Simulation summary

r2SCAN meta-GGA predicts that Ta₈Nb₂Ni (C2/m) has a unit cell volume (Z = 2) of 382.6 Å³ and a volume per atom of 17.39 Å³.